Calculated properties

monoclinic C10H12CoN6O6 in #15 by r2SCAN+rVV10 shifted to the HSE06 gap => refractive index in the long-wavelength limit 1.79, high-frequency dielectric constant 3.19, 589 nm refractive index 1.85, Δn(λ → ∞) 0.213, Δn(589 nm) 0.262, Abbe no. 14
tetragonal ordered ZnSn0.5Si0.5N2 in #82, (001) plane strained biaxially by -2% by GGA-PBEsol => static dielectric constant ε_0 11